Computed values

We ran DFT (r2SCAN) on C2NZr3 [C2/c] and found that its optical dielectric constant (real part, 633 nm) is 3.8 and its imaginary part of the dielectric constant at a wavelength of 633 nm is 5.0.

When GdGe4Na9S12 [C2] is calculated with DFT (r2SCAN), the principal EFG component V_zz at the Gd site is -5.64 ×10²¹ V/m², the asymmetry parameter η of the Gd EFG tensor is 0.74, the magnitude of the Gd quadrupole coupling constant is 173 MHz and the max. NQR freq. (Gd) is 94.2 MHz.

We ran r2SCAN+rVV10 with HSE06 band edges on tetragonal YSi2(001)/Sb2Se3(100) (remark: this method failed a lab check: a barrier's change between two metals on one substrate) and found that its n-type Schottky barrier height is 0.676 eV and its p-type Schottky barrier height is 0.665 eV.

We ran DFT (r2SCAN) on the (01-12) facet of 21R-CSi (terminated by Si over C, Si, C and Si, from the bulk band edges) and found that its surface ionization potential (IP) is 6.07 eV. When CSi (cubic, F-43m) is measured, the surface ionisation energy is 7 eV (photoemission threshold).

When the (0001) facet of Al4Fe3Mn2 [P-3m1] is calculated with DFT (r2SCAN), the specific surface energy is 1.86 J/m².

When NpP [P-6m2] is calculated with LDA (VWN) (remark: doubtful: it includes the strain energy of another functional's geometry), the E − E_rocksalt is 285.5 meV/atom.

We ran DFT (r2SCAN) on BaRh5Sb3 [Cmcm] and found that its (ρλ)_max (worst transport axis) is 53.0 ×10⁻¹⁶ Ω m².

We ran PBE0 on AuO2Sr [C2/m] and found that its theoretical minimum direct energy gap is 3.84 eV, its theoretical E_g^SOC is 3.70 eV and its crystal density is 8.30 g/cc.

We ran r2SCAN+SOC on AlAs3Ca3 [Pnma] (remark: The undoped crystal's own electrons and holes change the coefficient by 10 μV/K or more up to 10¹⁸ per cm³ at 900 K, and the second set's often at heavier doping and lower temperature too. Those values hang on the gap, and on giving electrons and holes the same relaxation time. r2SCAN usually makes a gap too narrow. HSE06 gives these bands a gap of 1.26 eV) and found that its undoped a-axis Seebeck coefficient at 600 K is -353 μV K⁻¹, its undoped a-axis Seebeck coefficient at 900 K is -316 μV K⁻¹, its Seebeck tensor component S_bb at 600 K without doping is -604 μV K⁻¹, its Seebeck tensor component S_bb at 900 K without doping is -473 μV K⁻¹, its thermoelectric power of the undoped crystal parallel to the c axis at 600 K is 150 μV K⁻¹ and its thermoelectric power of the undoped crystal parallel to the c axis at 900 K is -24 μV K⁻¹.

We ran r2SCAN+U+rVV10 on Cl6Mn2Zn [C2/c] and found that its electron effective mass m* is 4.30 m_e.

When CuPtRhTa [F-43m] is calculated with PET-OMat-S (machine-learned potential), the lowest zone-center optical phonon frequency (negative if imaginary) is 115.8 1/cm.

When PrGaTeO6 [P-31c] is calculated with DFT (r2SCAN), the electron effective mass in the ab plane is 0.47 m_e and the m_e* along c is 0.57 m_e.

When InPtRh2 [I4/mmm] is calculated with PBEsol+DMFT, the largest lasting magnetic moment of any d shell in the paramagnetic regime is 0.165 Bohr magnetons, the largest instantaneous d-shell magnetic moment is 1.239 Bohr magnetons and the quasiparticle mass renormalization is 1.179.

We ran DFT (r2SCAN) on AgHoSe2 [I4_1md] and found that its n_o is 2.867 and its n (E ∥ c) is 2.710.

We ran r2SCAN with HSE06 band edges on Al vacancy in La4Al2O9 [P21/c] (site 4e at 0.15 0.19 0.62, in the growth that favours it most) and found that its defect formation enthalpy with the Fermi energy at midgap is 2.08 eV.

We ran DFT (r2SCAN) on Ag2Ca [Imma] and found that its one-dimensional rms displacement of Ca atoms at 0 K is 0.057 Å and its one-dimensional rms displacement of Ag atoms at 0 K is 0.046 Å.